Crystal & Symmetry & Method & Result \\
\hline
La2YMg5 & I4/mmm & r2SCAN meta-GGA & plasma frequency 2.92 eV; rms Fermi velocity 3.26 ×10⁵ m/s; resistivity times mean free path 21.0 ×10⁻¹⁶ Ω m²; lowest plasma frequency 2.36 eV; highest plasma frequency 3.16 eV; resistivity times mean free path along best axis 18.7 ×10⁻¹⁶ Ω m² \\
Ba2Rh3IrGe4 & P-4m2 & r2SCAN meta-GGA & plasma frequency 3.09 eV; rms Fermi velocity 5.98 ×10⁵ m/s; resistivity times mean free path 32.5 ×10⁻¹⁶ Ω m²; lowest plasma frequency 2.62 eV; highest plasma frequency 3.86 eV; resistivity times mean free path along best axis 24.4 ×10⁻¹⁶ Ω m² \\
Sr2Pt4SnSb3 & P-4m2 & r2SCAN meta-GGA & plasma frequency 4.48 eV; rms Fermi velocity 6.18 ×10⁵ m/s; resistivity times mean free path 16.1 ×10⁻¹⁶ Ω m²; lowest plasma frequency 3.17 eV; highest plasma frequency 5.01 eV; resistivity times mean free path along best axis 13.3 ×10⁻¹⁶ Ω m² \\
Y2Fe4Co13 & R3m & r2SCAN meta-GGA & plasma frequency 3.64 eV; rms Fermi velocity 2.95 ×10⁵ m/s; resistivity times mean free path 17.3 ×10⁻¹⁶ Ω m²; lowest plasma frequency 3.58 eV; highest plasma frequency 3.77 eV; resistivity times mean free path along best axis 17.2 ×10⁻¹⁶ Ω m² \\
Sc3RhPt3 & R-3 & r2SCAN meta-GGA & plasma frequency 3.32 eV; rms Fermi velocity 3.92 ×10⁵ m/s; resistivity times mean free path 19.1 ×10⁻¹⁶ Ω m²; lowest plasma frequency 2.85 eV; highest plasma frequency 3.53 eV; resistivity times mean free path along best axis 17.1 ×10⁻¹⁶ Ω m² \\
SrAu3Ge2 & C2/m & r2SCAN meta-GGA & plasma frequency 4.22 eV; rms Fermi velocity 6.35 ×10⁵ m/s; resistivity times mean free path 18.5 ×10⁻¹⁶ Ω m²; lowest plasma frequency 3.23 eV; highest plasma frequency 5.46 eV; resistivity times mean free path along best axis 11.9 ×10⁻¹⁶ Ω m² \\
Y2MgGa2 & P4/mbm & r2SCAN meta-GGA & plasma frequency 3.16 eV; rms Fermi velocity 4.03 ×10⁵ m/s; resistivity times mean free path 20.6 ×10⁻¹⁶ Ω m²; lowest plasma frequency 2.76 eV; highest plasma frequency 3.84 eV; resistivity times mean free path along best axis 13.4 ×10⁻¹⁶ Ω m² \\
LaPt2Zn5 & Immm & r2SCAN meta-GGA & plasma frequency 5.11 eV; rms Fermi velocity 6.57 ×10⁵ m/s; resistivity times mean free path 13.2 ×10⁻¹⁶ Ω m²; lowest plasma frequency 4.16 eV; highest plasma frequency 5.78 eV; resistivity times mean free path along best axis 10.4 ×10⁻¹⁶ Ω m² \\
ScCu5Al2 & P4/mmm & r2SCAN meta-GGA & plasma frequency 5.09 eV; rms Fermi velocity 6.38 ×10⁵ m/s; resistivity times mean free path 13.0 ×10⁻¹⁶ Ω m²; lowest plasma frequency 4.72 eV; highest plasma frequency 5.27 eV; resistivity times mean free path along best axis 12.7 ×10⁻¹⁶ Ω m² \\
SrLa2Rh4As4 & Pmmm & r2SCAN meta-GGA & plasma frequency 2.57 eV; rms Fermi velocity 3.46 ×10⁵ m/s; resistivity times mean free path 28.5 ×10⁻¹⁶ Ω m²; lowest plasma frequency 1.82 eV; highest plasma frequency 3.28 eV; resistivity times mean free path along best axis 19.3 ×10⁻¹⁶ Ω m² \\
Ca3RuO6 & P2_1/c & r2SCAN meta-GGA & plasma frequency 0.74 eV; rms Fermi velocity 0.85 ×10⁵ m/s; resistivity times mean free path 84.0 ×10⁻¹⁶ Ω m²; lowest plasma frequency 0.73 eV; highest plasma frequency 0.76 eV; resistivity times mean free path along best axis 80.9 ×10⁻¹⁶ Ω m² \\
Sc5Ni2Ge & I4/mcm & r2SCAN meta-GGA & plasma frequency 2.01 eV; rms Fermi velocity 1.73 ×10⁵ m/s; resistivity times mean free path 23.0 ×10⁻¹⁶ Ω m²; lowest plasma frequency 1.83 eV; highest plasma frequency 2.33 eV; resistivity times mean free path along best axis 19.4 ×10⁻¹⁶ Ω m² \\
NiIn2SnTe & P4/mmm & r2SCAN+rVV10 & plasma frequency 2.86 eV; rms Fermi velocity 6.06 ×10⁵ m/s; resistivity times mean free path 37.8 ×10⁻¹⁶ Ω m²; lowest plasma frequency 2.62 eV; highest plasma frequency 3.30 eV; resistivity times mean free path along best axis 29.3 ×10⁻¹⁶ Ω m² \\
GeSe (germanium(II) selenide) & R-3m & r2SCAN+rVV10 & plasma frequency 0.31 eV; rms Fermi velocity 2.10 ×10⁵ m/s; lowest plasma frequency 0.30 eV; highest plasma frequency 0.32 eV \\
Ni5Pt4Cu & C2/m & r2SCAN meta-GGA & plasma frequency 5.09 eV; rms Fermi velocity 3.77 ×10⁵ m/s; resistivity times mean free path 9.31 ×10⁻¹⁶ Ω m²; lowest plasma frequency 4.68 eV; highest plasma frequency 5.46 eV; resistivity times mean free path along best axis 7.81 ×10⁻¹⁶ Ω m² \\
NaPtIn5 & P4/mmm & r2SCAN meta-GGA & plasma frequency 6.01 eV; rms Fermi velocity 9.39 ×10⁵ m/s; resistivity times mean free path 13.8 ×10⁻¹⁶ Ω m²; lowest plasma frequency 5.92 eV; highest plasma frequency 6.05 eV; resistivity times mean free path along best axis 13.5 ×10⁻¹⁶ Ω m² \\